Within r2SCAN meta-GGA, orthorhombic MgPd2 (Pnma, No. 62) is found to have a mean interband ε2 from 800 to 2500 nm of 36.